DFT (r2SCAN) predicts that Mn3Rh2Se8 [C2/m] has a Pugh's ratio B/G of 1.81, a longitudinal wave velocity of 3.62 km s⁻¹, a transverse speed of sound of 2.04 km s⁻¹, a mean sound velocity v_m of 2.27 km s⁻¹, a characteristic Debye temperature Θ of 242 K and a minimal lattice thermal conductivity (k_min) of 0.55 W m-1 K-1.

r2SCAN+U predicts that Fe2OF2 [C2/c] has a Pugh's ratio B/G of 4.34, a longitudinal wave velocity of 5.62 km s⁻¹, a transverse speed of sound of 2.36 km s⁻¹, a mean sound velocity v_m of 2.67 km s⁻¹, a characteristic Debye temperature Θ of 349 K and a minimal lattice thermal conductivity (k_min) of 1.1 W m-1 K-1.

DFT (r2SCAN) predicts that CrAuAl2 [P4/mmm] (remark: metallic, and in good metals electrons carry most of the heat) has a Pugh's ratio B/G of 1.72, a longitudinal wave velocity of 5.12 km s⁻¹, a transverse speed of sound of 2.93 km s⁻¹, a mean sound velocity v_m of 3.25 km s⁻¹, a characteristic Debye temperature Θ of 392 K and a minimal lattice thermal conductivity (k_min) of 1.0 W m-1 K-1.

DFT (r2SCAN) gives LaYSi [I4/mmm] (remark: metallic, and in good metals electrons carry most of the heat) a Pugh's ratio B/G of 1.61, a longitudinal wave velocity of 4.59 km s⁻¹, a transverse speed of sound of 2.68 km s⁻¹, a mean sound velocity v_m of 2.97 km s⁻¹, a characteristic Debye temperature Θ of 290 K and a minimal lattice thermal conductivity (k_min) of 0.60 W m-1 K-1.

DFT (r2SCAN) predicts that Nd3Ni13B2 [P6/mmm] (remark: metallic, and in good metals electrons carry most of the heat) has a Pugh's ratio B/G of 2.14, a longitudinal wave velocity of 5.48 km s⁻¹, a transverse speed of sound of 2.94 km s⁻¹, a mean sound velocity v_m of 3.29 km s⁻¹, a characteristic Debye temperature Θ of 416 K and a minimal lattice thermal conductivity (k_min) of 1.1 W m-1 K-1. Experiment gives it a Debye temperature of 285.9 K (from data over 0.3-300 K).

DFT (r2SCAN) gives CaAl3(BO3)4 [R32] a Pugh's ratio B/G of 2.17, a longitudinal wave velocity of 9.55 km s⁻¹, a transverse speed of sound of 5.10 km s⁻¹, a mean sound velocity v_m of 5.70 km s⁻¹, a characteristic Debye temperature Θ of 813 K and a minimal lattice thermal conductivity (k_min) of 2.5 W m-1 K-1.

DFT (r2SCAN) gives Co2FeGe [P4/mmm] (remark: metallic, and in good metals electrons carry most of the heat) a Pugh's ratio B/G of 1.97, a longitudinal wave velocity of 6.16 km s⁻¹, a transverse speed of sound of 3.39 km s⁻¹, a mean sound velocity v_m of 3.78 km s⁻¹, a characteristic Debye temperature Θ of 496 K and a minimal lattice thermal conductivity (k_min) of 1.4 W m-1 K-1.

DFT (r2SCAN) gives cubic perovskite cesium magnesium fluoride a Pugh's ratio B/G of 1.70, a longitudinal wave velocity of 5.19 km s⁻¹, a transverse speed of sound of 2.98 km s⁻¹, a mean sound velocity v_m of 3.31 km s⁻¹, a characteristic Debye temperature Θ of 402 K and a minimal lattice thermal conductivity (k_min) of 1.0 W m-1 K-1.

DFT (r2SCAN) predicts that AgZnGaF6 [P-31c] has a Pugh's ratio B/G of 3.38, a longitudinal wave velocity of 4.06 km s⁻¹, a transverse speed of sound of 1.87 km s⁻¹, a mean sound velocity v_m of 2.11 km s⁻¹, a characteristic Debye temperature Θ of 263 K and a minimal lattice thermal conductivity (k_min) of 0.76 W m-1 K-1.

DFT (r2SCAN) gives LaMgCuGe2 [I-4m2] (remark: metallic, and in good metals electrons carry most of the heat) a Pugh's ratio B/G of 1.82, a longitudinal wave velocity of 4.70 km s⁻¹, a transverse speed of sound of 2.65 km s⁻¹, a mean sound velocity v_m of 2.95 km s⁻¹, a characteristic Debye temperature Θ of 323 K and a minimal lattice thermal conductivity (k_min) of 0.75 W m-1 K-1.

DFT (r2SCAN) gives VW3Cr2 [P4/mmm] (remark: metallic, and in good metals electrons carry most of the heat) a Pugh's ratio B/G of 2.38, a longitudinal wave velocity of 5.64 km s⁻¹, a transverse speed of sound of 2.93 km s⁻¹, a mean sound velocity v_m of 3.28 km s⁻¹, a characteristic Debye temperature Θ of 406 K and a minimal lattice thermal conductivity (k_min) of 1.1 W m-1 K-1.

DFT (r2SCAN) gives Y4PdIn3 [P4/mmm] (remark: metallic, and in good metals electrons carry most of the heat) a Pugh's ratio B/G of 2.41, a longitudinal wave velocity of 4.00 km s⁻¹, a transverse speed of sound of 2.07 km s⁻¹, a mean sound velocity v_m of 2.31 km s⁻¹, a characteristic Debye temperature Θ of 235 K and a minimal lattice thermal conductivity (k_min) of 0.53 W m-1 K-1.

r2SCAN+rVV10 gives BaPt4Bi12 [Im-3] (remark: metallic, and in good metals electrons carry most of the heat) a Pugh's ratio B/G of 4.10, a longitudinal wave velocity of 2.94 km s⁻¹, a transverse speed of sound of 1.26 km s⁻¹, a mean sound velocity v_m of 1.42 km s⁻¹, a characteristic Debye temperature Θ of 138 K and a minimal lattice thermal conductivity (k_min) of 0.32 W m-1 K-1.

DFT (r2SCAN) predicts that Sr2BiCuO6 [C2/m] has a Pugh's ratio B/G of 3.50, a longitudinal wave velocity of 4.73 km s⁻¹, a transverse speed of sound of 2.15 km s⁻¹, a mean sound velocity v_m of 2.42 km s⁻¹, a characteristic Debye temperature Θ of 298 K and a minimal lattice thermal conductivity (k_min) of 0.86 W m-1 K-1.

DFT (r2SCAN) gives Sc4Co3Cu [P4/mmm] (remark: metallic, and in good metals electrons carry most of the heat) a Pugh's ratio B/G of 1.77, a longitudinal wave velocity of 5.62 km s⁻¹, a transverse speed of sound of 3.19 km s⁻¹, a mean sound velocity v_m of 3.55 km s⁻¹, a characteristic Debye temperature Θ of 420 K and a minimal lattice thermal conductivity (k_min) of 1.1 W m-1 K-1.

DFT (r2SCAN) predicts that La2Cu2SnGe [P-6m2] (remark: metallic, and in good metals electrons carry most of the heat) has a Pugh's ratio B/G of 1.78, a longitudinal wave velocity of 4.38 km s⁻¹, a transverse speed of sound of 2.48 km s⁻¹, a mean sound velocity v_m of 2.76 km s⁻¹, a characteristic Debye temperature Θ of 286 K and a minimal lattice thermal conductivity (k_min) of 0.63 W m-1 K-1.

DFT (r2SCAN) predicts that YIrAl11 [C2/m] (remark: metallic, and in good metals electrons carry most of the heat) has a Pugh's ratio B/G of 2.37, a longitudinal wave velocity of 6.03 km s⁻¹, a transverse speed of sound of 3.13 km s⁻¹, a mean sound velocity v_m of 3.51 km s⁻¹, a characteristic Debye temperature Θ of 409 K and a minimal lattice thermal conductivity (k_min) of 1.0 W m-1 K-1.

DFT (r2SCAN) predicts that Sc3CoNi8 [R3m] (remark: metallic, and in good metals electrons carry most of the heat) has a Pugh's ratio B/G of 2.11, a longitudinal wave velocity of 6.06 km s⁻¹, a transverse speed of sound of 3.27 km s⁻¹, a mean sound velocity v_m of 3.65 km s⁻¹, a characteristic Debye temperature Θ of 463 K and a minimal lattice thermal conductivity (k_min) of 1.3 W m-1 K-1.

r2SCAN+rVV10 gives Sr6In2NF [Fm-3m] (remark: metallic, and in good metals electrons carry most of the heat) a Pugh's ratio B/G of 1.53, a longitudinal wave velocity of 3.90 km s⁻¹, a transverse speed of sound of 2.31 km s⁻¹, a mean sound velocity v_m of 2.55 km s⁻¹, a characteristic Debye temperature Θ of 247 K and a minimal lattice thermal conductivity (k_min) of 0.50 W m-1 K-1.

DFT (r2SCAN) predicts that Sc2FeNiGa4 [Amm2] (remark: metallic, and in good metals electrons carry most of the heat) has a Pugh's ratio B/G of 1.93, a longitudinal wave velocity of 5.41 km s⁻¹, a transverse speed of sound of 2.99 km s⁻¹, a mean sound velocity v_m of 3.34 km s⁻¹, a characteristic Debye temperature Θ of 397 K and a minimal lattice thermal conductivity (k_min) of 1.0 W m-1 K-1.

r2SCAN+rVV10 predicts that C9H10NO9Sm [P-1] has a Pugh's ratio B/G of 1.62, a longitudinal wave velocity of 3.78 km s⁻¹, a transverse speed of sound of 2.20 km s⁻¹, a mean sound velocity v_m of 2.44 km s⁻¹, a characteristic Debye temperature Θ of 337 K and a minimal lattice thermal conductivity (k_min) of 0.98 W m-1 K-1.

DFT (r2SCAN) gives Ti3SiC [Pnma] (remark: metallic, and in good metals electrons carry most of the heat) a Pugh's ratio B/G of 1.42, a longitudinal wave velocity of 8.49 km s⁻¹, a transverse speed of sound of 5.12 km s⁻¹, a mean sound velocity v_m of 5.66 km s⁻¹, a characteristic Debye temperature Θ of 709 K and a minimal lattice thermal conductivity (k_min) of 1.8 W m-1 K-1.

DFT (r2SCAN) predicts that CsIn(HPO4)2 [P-1] has a Pugh's ratio B/G of 1.98, a longitudinal wave velocity of 4.66 km s⁻¹, a transverse speed of sound of 2.56 km s⁻¹, a mean sound velocity v_m of 2.86 km s⁻¹, a characteristic Debye temperature Θ of 360 K and a minimal lattice thermal conductivity (k_min) of 0.98 W m-1 K-1.

r2SCAN+rVV10 gives C21H28Cl6O3 [P1] a Pugh's ratio B/G of 2.08, a longitudinal wave velocity of 3.58 km s⁻¹, a transverse speed of sound of 1.94 km s⁻¹, a mean sound velocity v_m of 2.16 km s⁻¹, a characteristic Debye temperature Θ of 301 K and a minimal lattice thermal conductivity (k_min) of 0.91 W m-1 K-1.

r2SCAN+U predicts that CrRuO4 [I41md] has a Pugh's ratio B/G of 2.49, a longitudinal wave velocity of 7.65 km s⁻¹, a transverse speed of sound of 3.92 km s⁻¹, a mean sound velocity v_m of 4.39 km s⁻¹, a characteristic Debye temperature Θ of 601 K and a minimal lattice thermal conductivity (k_min) of 1.8 W m-1 K-1.

DFT (r2SCAN) predicts that Y2RhSbO7 [Imma] has a Pugh's ratio B/G of 1.85, a longitudinal wave velocity of 7.27 km s⁻¹, a transverse speed of sound of 4.08 km s⁻¹, a mean sound velocity v_m of 4.54 km s⁻¹, a characteristic Debye temperature Θ of 587 K and a minimal lattice thermal conductivity (k_min) of 1.6 W m-1 K-1.

DFT (r2SCAN) predicts that InRuSbO6 [P42nm] has a Pugh's ratio B/G of 2.21, a longitudinal wave velocity of 7.11 km s⁻¹, a transverse speed of sound of 3.78 km s⁻¹, a mean sound velocity v_m of 4.22 km s⁻¹, a characteristic Debye temperature Θ of 554 K and a minimal lattice thermal conductivity (k_min) of 1.6 W m-1 K-1.

DFT (r2SCAN) predicts that Mg2IrZn3 [R-3m] (remark: metallic, and in good metals electrons carry most of the heat) has a Pugh's ratio B/G of 1.72, a longitudinal wave velocity of 5.07 km s⁻¹, a transverse speed of sound of 2.91 km s⁻¹, a mean sound velocity v_m of 3.23 km s⁻¹, a characteristic Debye temperature Θ of 384 K and a minimal lattice thermal conductivity (k_min) of 0.97 W m-1 K-1.

DFT (r2SCAN) gives Mn5Al [Cmmm] (remark: metallic, and in good metals electrons carry most of the heat) a Pugh's ratio B/G of 1.16, a longitudinal wave velocity of 5.14 km s⁻¹, a transverse speed of sound of 3.26 km s⁻¹, a mean sound velocity v_m of 3.58 km s⁻¹, a characteristic Debye temperature Θ of 444 K and a minimal lattice thermal conductivity (k_min) of 1.1 W m-1 K-1.

DFT (r2SCAN) predicts that LaZrZn2 [P4/mmm] (remark: metallic, and in good metals electrons carry most of the heat) has a Pugh's ratio B/G of 2.28, a longitudinal wave velocity of 4.16 km s⁻¹, a transverse speed of sound of 2.19 km s⁻¹, a mean sound velocity v_m of 2.45 km s⁻¹, a characteristic Debye temperature Θ of 260 K and a minimal lattice thermal conductivity (k_min) of 0.61 W m-1 K-1.

DFT (r2SCAN) gives CaAg2P4O12 [P4/nbm] a Pugh's ratio B/G of 2.69, a longitudinal wave velocity of 5.62 km s⁻¹, a transverse speed of sound of 2.80 km s⁻¹, a mean sound velocity v_m of 3.14 km s⁻¹, a characteristic Debye temperature Θ of 401 K and a minimal lattice thermal conductivity (k_min) of 1.1 W m-1 K-1.

r2SCAN+rVV10 predicts that Sr2ZnP [Amm2] (remark: metallic, and in good metals electrons carry most of the heat) has a Pugh's ratio B/G of 1.46, a longitudinal wave velocity of 4.46 km s⁻¹, a transverse speed of sound of 2.67 km s⁻¹, a mean sound velocity v_m of 2.95 km s⁻¹, a characteristic Debye temperature Θ of 292 K and a minimal lattice thermal conductivity (k_min) of 0.60 W m-1 K-1.